Sb₂O₂(SO₄) (C2) by r²SCAN+D4 -> cell volume V (Z = 2) 278.6 Å³
Cu₁₂Sb₄S₁₃ tetrahedrite by OFR2 -> cell volume V (Z = 2) 1070 Å³
lithium carbide LiC (Fm3̄m) by GGA-PBEsol -> unit-cell volume 74.32 Å³, number of atoms in the cell 8
yttrium aluminum oxide YAl₃O₆ (R3) by SCAN+rVV10 -> unit cell volume (hexagonal axes) 285.0 Å³, number of atoms in the cell 30
GaAl₄PAs₄ (Imm2) by PET-MAD-S 1.6 (machine-learned potential) -> unit cell volume 447.7 Å³, number of formula units Z 2
Pd₅Sn intermetallic (Cmmm) by GGA-PBEsol -> volume of the conventional unit cell 183.4 Å³, number of formula units Z 2
La2GeI2 (R-3m) by rev-vdW-DF2 -> unit cell volume (hexagonal axes) 556.3 Å³, number of formula units Z 3, volume per atom 37.09 Å³
AuGa₂ intermetallic (Fm3̄m) by r²SCAN -> unit-cell volume 227.7 Å³, number of atoms in the cell 12